First-principles data

Formula & Symmetry & Case & Functional & Remark & Result \\
\hline
La2PdCuAs2O2 & P-4m2 & - & r2SCAN & - & E$_{hull}$ 7 meV per atom; cohesive energy (E$_{coh}$) 5.40 eV atom⁻¹; DOS at E$_F$ 0.36 per eV per atom; Sommerfeld constant without mass enhancement 6.80 mJ/(mol K²); ρ$_{calc}$ 7.12 g cm⁻³ \\
amorphous N50Si40H10 at 2.869 g/cm³ & - & - & r²SCAN+rVV10 & a learned potential made the glass & vibrational entropy S$_{vib}$ at 300 K 1.149 k_B per atom; zero-point energy 124 meV per atom \\
HfS$_2$ & R$\bar{3}$m & - & r²SCAN+rVV10 & - & C$_V$,m at 50 K 17.1 J/(mol K); C$_V$,m at 100 K 37.5 J/(mol K); C$_V$,m at 200 K 60.3 J/(mol K); C$_V$,m at 298 K 67.5 J/(mol K); C$_V$,m at 600 K 72.9 J/(mol K); C$_V$,m at 1000 K 74.1 J/(mol K) \\
CaPd$_2$Ga$_3$ & P6/mmm & - & PBEsol & - & lowest zone-center optical phonon frequency (negative if imaginary) 58.41 1/cm; mean linear expansion coefficient α at 300 K 15.20 ppm/K; basal-plane linear expansion coefficient α$_⊥$ at 300 K 19.27 ppm/K; c-axis coefficient of thermal expansion (CTE) at 300 K 7.078 ppm/K; Grüneisen coefficient at a temperature of 300 K 1.993; heat capacity at 300 K under constant pressure 149.70 J/(mol K) \\
NiRh2Sn6 & P21/c & - & r2SCAN & - & E$_{hull}$ 111 meV per atom; cohesive energy (E$_{coh}$) 4.11 eV atom⁻¹; DOS at E$_F$ 0.36 per eV per atom; Sommerfeld constant without mass enhancement 7.74 mJ/(mol K²); ρ$_{calc}$ 8.86 g cm⁻³; formation energy with SOC -0.204 eV atom⁻¹ \\
amorphous Cu44Zr29Ni16B11 & - & - & r2SCAN & a learned potential made the glass & vibrational entropy S$_{vib}$ at 300 K 3.85 k_B per atom; zero-point energy 36.2 meV per atom \\
Y2Co2Ga & Cmmm & (100) surface, 3.7 Å film & PBEsol+DMFT & - & electronic specific heat coefficient C$_{el}$/T 20.355 mJ/(mol K²) \\
ZnCN$_2$ & R$\bar{3}$m & - & a learned potential, harmonic, on a structure that the potential relaxed and DFT didn't & - & edge ratio ν$_{high}$/ν$_{low}$ of the lowest-lying vibrational band gap predicted by an ML potential (1 for a gapless spectrum) 1.46; zero-point energy from a machine-learned potential 101.5 meV per atom; harmonic lattice entropy at 298 K from ML force field phonons 73.6 J/(mol K) \\
Nb$_6$WPt & I4/mmm & - & r2SCAN & - & E$_{hull}$ 92 meV per atom; cohesive energy (E$_{coh}$) 6.70 eV atom⁻¹; DOS at E$_F$ 0.73 per eV per atom; Sommerfeld constant without mass enhancement 13.68 mJ/(mol K²); ρ$_{calc}$ 11.21 g cm⁻³; formation energy with SOC -0.167 eV atom⁻¹ \\
B2 CoZr & - & - & PBEsol+DMFT & not the ground state & electronic specific heat coefficient C$_{el}$/T 9.878 mJ/(mol K²) \\
NbPN3 & Amm2 & - & r2SCAN & - & E$_{hull}$ 61 meV per atom; cohesive energy (E$_{coh}$) 5.57 eV atom⁻¹; DOS at E$_F$ 0.14 per eV per atom; Sommerfeld constant without mass enhancement 1.70 mJ/(mol K²); ρ$_{calc}$ 3.99 g cm⁻³ \\
LaNi$_2$Ga$_2$ & I4/mmm & with the lattice vectors of LaAg$_2$Ga$_2$ & PBEsol+DMFT & - & electronic specific heat coefficient C$_{el}$/T 11.980 mJ/(mol K²) \\
Ti2C & P-3m1 & - & PBEsol+DMFT & - & electronic specific heat coefficient C$_{el}$/T 4.995 mJ/(mol K²) \\
HfRuGa & P$\bar{6}$2m & - & r2SCAN & - & E$_{hull}$ 0.0 meV per atom; cohesive energy (E$_{coh}$) 5.86 eV atom⁻¹; DOS at E$_F$ 0.27 per eV per atom; Sommerfeld constant without mass enhancement 1.92 mJ/(mol K²); ρ$_{calc}$ 12.02 g cm⁻³; formation energy with SOC -0.700 eV atom⁻¹ \\
Cu3POSe3 & Cm & - & r2SCAN & - & phonon entropy at 50 K 44.0 J/(mol K); phonon entropy at 100 K 108.8 J/(mol K); phonon entropy at 200 K 208.8 J/(mol K); phonon entropy at 298 K 277.6 J/(mol K); phonon entropy at 600 K 408.8 J/(mol K); phonon entropy at 1000 K 508.8 J/(mol K) \\
CuAuIn$_2$S$_4$ & Fmm2 & - & r2SCAN & - & C$_V$,m at 50 K 72.0 J/(mol K); C$_V$,m at 100 K 119.2 J/(mol K); C$_V$,m at 200 K 168.0 J/(mol K); C$_V$,m at 298 K 184.0 J/(mol K); C$_V$,m at 600 K 195.2 J/(mol K); C$_V$,m at 1000 K 198.4 J/(mol K) \\